Computed values

Na₂SnZrTe₄ (P2/m, no. 10) / HSE / unit-cell volume 245.3 Å³ / number of formula units Z 1
Ru₂WO₇ (Cmmm, no. 65) / r2SCAN+rVV10 / unit-cell volume (20 atoms) 254.6 Å³
double perovskite Ba₂TmNbO₆ / GGA-PBE / volume of the unit cell 604.0 Å³ / number of formula units Z 4
CoAl (P6₃/mmc, no. 194) / GGA-PBE / conventional cell volume 49.33 Å³ / number of atoms in the cell 4
TiTa₂Mo (Fm3̄m, no. 225) / GGA-PBEsol / cell volume V (Z = 4) 264.9 Å³
Cu₃CoN (R3m, no. 160) / PET-OMat-S (machine-learned potential) / volume of the conventional unit cell (hexagonal axes, Z = 3) 174.3 Å³
wurtzite ZnS (P63mc) / r2SCAN+D4 / cell volume V (4 atoms) 77.46 Å³
Au₂InSbO₄ (P2/m, no. 10) / r²SCAN / cell volume 127.4 Å³ / number of atoms in the cell 8 / volume per atom 15.92 Å³
HfCo5 (Cmmm) / HSE (remark: doubtful: the cell isn't fully relaxed) / unit-cell volume 160.0 Å³ / number of atoms in the cell 12
Cu2CoSnS4 (Fmm2) / MS2 / unit cell volume 618.6 Å³ / number of formula units Z 4
GaSe (C2/m, no. 12) / HSE06+D3(BJ) / volume of the unit cell 189.3 Å³ / number of formula units Z 4
Al₄TeSe₂S (P3, no. 143) / PET-OMat-S+D3(BJ) (machine-learned potential) / unit cell volume 605.0 Å³ / number of formula units Z 3 / volume per atom 25.21 Å³
ZrHfSe₂Te₂ (P2/m, no. 10) / optB86b-vdW / volume of the unit cell 165.9 Å³ / number of formula units Z 1
Fr2PIBr4 (I4mm) / GGA-PBEsol / volume of the conventional unit cell (Z = 2) 643.6 Å³
Ce₂O₂Te (I4/mmm, no. 139) / r²SCAN / cell volume V 212.6 Å³ / number of atoms in the cell 10
SrAg₂InGe (Imm2, no. 44) / r²SCAN / unit cell volume 233.8 Å³ / number of atoms in the cell 10